| compound | symmetry | theory | result |
|---|---|---|---|
| Ba3CaSi2O8 | P-3m1 | DFT-r2SCAN | calculated Eg^dir 5.55 eV |
| ScCu2YTe4 | P2/m | GW (G0W0@r²SCAN) | calculated Eg^dir 1.29 eV; Z factor at the valence band edge 0.75; Z(CBM) 0.74; calculated minimum direct band gap with spin-orbit coupling 1.10 eV |